DFT results

crystal	symmetry	case	theory	remark	result	expt.
γ-CuBr	F-43m	-	DFT (r2SCAN)	-	maximum polar-mode LO frequency ωLO 158 cm-1	zone-centre LO phonon = 165 cm⁻¹ (zincblende)
LaYMg2 intermetallic	P4/mmm	-	DFT (r2SCAN)	-	on-site magnetic moment m_La -0.12 μB; on-site magnetic moment m_Y 0.11 μB	-
CuAu-ordered CuInS2	P-4m2	vanadium substitutional on Cu, defect formation energy minimized over growth conditions	r²SCAN with HSE06 band edges	further charges may be stable	defect formation energy with EF halfway between the VBM and CBM 1.09 eV	-
Fe4Rh5Zn intermetallic	P4/mmm	(110)-oriented surface, 8.4 Å thick layer	DFT (r2SCAN)	-	total magnetic moment per atom 1.79 μB/atom	-
Y2RhIrAl4 intermetallic	Amm2	-	DFT (r2SCAN)	-	average QTAIM atomic volume of Y 15.9 Å^3; average QTAIM atomic volume of Rh 33.2 Å^3; average QTAIM atomic volume of Ir 37.1 Å^3; average QTAIM atomic volume of Al 12.4 Å^3	-
Ti3V2N5 (titanium vanadium nitride)	P2/c	double counting: following, bands: pbesol, kelvin: 600	PBEsol+DMFT at 600 K, paramagnetic	-	DMFT gap in the paramagnetic phase 0.0 eV	-
Zr6VRu5	Immm	-	DFT (r2SCAN)	-	Bader partial charge averaged over Zr sites 1.45 e; Bader partial charge averaged over V sites 0.05 e; Bader partial charge averaged over Ru sites -1.75 e	-
NbVF6 (niobium vanadium fluoride)	I4/mmm	-	DFT (PBEsol)	-	D(E) averaged from about 0.4 eV below to about 0.4 eV above EF 0.521 states/eV per atom; G_VRH 35.29 GPa; E_VRH 94.49 GPa; largest local magnetic moment (spin contribution) 1.983 μB; Voigt-Reuss-Hill Poisson ratio ν_VRH 0.339	-
Hf3Nb5Ru4	I4/mmm	-	DFT (PBEsol)	-	lowest optical-branch frequency at the BZ center (negative for an imaginary mode) 78.52 cm-1	-
CaAl2Te4 (calcium aluminum telluride)	P4/nbm	-	r²SCAN+rVV10 shifted to the HSE06 gap	-	n(0) 2.72; optical permittivity ε_opt 7.40; index of refraction at 589 nm 2.99; Δn (long-wavelength limit) 0.205; Δn at 589 nm 0.280; photon energy at which the direct absorption coefficient reaches 1 μm⁻¹ 2.82 eV	-
monolayer h-BN on ZrTe2	-	-	r²SCAN+rVV10	-	work per unit area to rigidly separate the interface 0.244 J m-2; interface distance d 3.593 Å; WF of the contact 5.012 eV; ΔE_vac on adding the sheet -0.171 eV	-
NiSb2F8·6H2O	P21/c	-	r²SCAN+U+rVV10	-	convex hull distance ΔE_hull 0.0 meV per atom; crystallographic density Dx 3.29 g/cm3; E_form (SOC) -1.618 eV per atom	-
half-Heusler HfCoSb	F-43m	-	HSE06+D3	-	elastic stiffness coefficient c33 346 GPa; elastic stiffness coefficient c44 92.8 GPa; elastic stiffness coefficient c66 92.8 GPa	-
Ta2NbMn9	P1	-	DFT (r2SCAN)	-	shear modulus μ 96.6 GPa; E 219 GPa; Poisson's ratio σ 0.14; crystallographic density Dx 9.34 g/cm3; bulk modulus under hydrostatic loading 100 GPa; elastic anisotropy (universal index) 0.07	-
KSi (potassium silicide)	I41/acd	-	DFT (r2SCAN)	-	average QTAIM atomic volume of K 23.8 Å^3; average QTAIM atomic volume of Si 36.4 Å^3	-
Zr2TiPd4Sb4 (zirconium titanium palladium antimonide)	I-42m	-	HSE06 + SOC	-	intrinsic thermopower at 600 K 34 μV/K; intrinsic thermopower at 900 K -5 μV/K	-
hexagonal WC(11-20) with an orthorhombic Hf3AlN(001) overlayer	-	-	r²SCAN+rVV10	-	separation work 4.20 J m-2; shortest nearest-neighbour distance across the interface 2.12 Å; contact potential difference -1.14 eV	-
Mg5Pt2 intermetallic	P-1	neutral Va_Mg (next to 5 Mg and 3 Pt), 28-atom host supercell	HSE03	-	D(E) averaged from about 0.4 eV below to about 0.4 eV above EF 0.322 states/eV per atom	-
Fd-3m La2Zr2O7(110) on I-42d AgAlS2(110)	-	-	r²SCAN+rVV10	-	separation work 0.656 J m-2; shortest nearest-neighbour distance across the interface 1.74 Å; interface dipole potential -1.58 eV	-
LaCrAl5 intermetallic	P4/mmm	-	DFT (r2SCAN)	-	width of the photon-energy range with hyperbolic dispersion 0.14 eV; average interband ε₂ between 800 and 2500 nm 36	-
K3NbS4 (potassium niobium sulfide)	Pnma	(001)-oriented surface, KS-terminated, with 2 S, Nb and 2 K beneath, from the bulk band edges	r²SCAN+rVV10	-	surface electron affinity χ 3.43 eV	-
BaSe2S	Cc	-	PBEsol+SOC	doubtful: it includes the strain energy of another functional's geometry	enthalpy of formation -0.99 eV per atom	-
C30H32Cl2Cu2N6O2S2	C2/m	-	r²SCAN+rVV10	-	convex hull distance ΔE_hull 230 meV per atom; cohesive energy of the solid 4.80 eV per atom; crystallographic density Dx 1.75 g/cm3	-
NiCo(TeO3)2	C2	-	hybrid DFT (HSE06)	-	calculated smallest direct gap 4.12 eV; bandgap calculated with spin–orbit coupling (SOC) 3.68 eV	-
Ti2NiB2 (titanium nickel boride)	P4/mbm	-	DFT (r2SCAN)	-	ρ × λ (worst axis) 20.4 ×10⁻¹⁶ Ω m²	-
CuNi4Se5 (copper nickel selenide)	Pmmn	-	r²SCAN+rVV10	-	total magnetic moment per atom 0.00 μB/atom	-
(NixFe1−x)2GeO4 (x = 0.25)	Fd-3m	randomly substituted solid solution	hybrid DFT (HSE06)	-	calculated band gap Eg 2.04 eV	-
ZnNiScO4 (zinc nickel scandium oxide)	C2/c	-	r²SCAN+U	-	main component Vzz of the EFG tensor at Zn 0.94 ×10²¹ V/m²; Zn quadrupolar asymmetry parameter ηQ 0.59; absolute value of eQV_zz/h at the zinc nucleus 2.76 MHz; highest nuclear quadrupole resonance frequency of zinc 0.782 MHz; main component Vzz of the EFG tensor at Ni -3.57 ×10²¹ V/m²; Ni quadrupolar asymmetry parameter ηQ 0.18	-
C9H21ClF3N3Si	R3c	-	r²SCAN+rVV10	-	electron effective mass in the ab plane 1.9 mₑ; electron effective mass along [001] 2.8 mₑ	-
SrBa3S4	P4/mmm	-	DFT (r2SCAN)	-	lowest optical-branch frequency at the BZ center (negative for an imaginary mode) 48.51 cm-1; κl,avg (300 K) 4.676 W m⁻¹ K⁻¹; lattice contribution to the thermal conductivity normal to the c axis at 300 K 4.994 W m⁻¹ K⁻¹; lattice thermal conductivity in the c direction at 300 K 4.041 W m⁻¹ K⁻¹; κl,avg (300 K, no isotope scattering) 4.694 W m⁻¹ K⁻¹	-
V13Rh3	Amm2	-	DFT (r2SCAN)	-	density of states at the Fermi level 0.67 per eV per atom	-
Ga2TeS2	I41md	H_i	r²SCAN+rVV10 with HSE06 band edges	-	transition level ε(+/-) measured from the VBM 1.81 eV; transition level ε(+/-) measured down from the CBM 1.21 eV	-